r²SCAN gives PbSn2ZnTe4 [C2/m] (at the lattice parameters of CdSn2ZnTe4) a lowest zone-center optical phonon frequency (negative if imaginary) of 35.42 cm-1.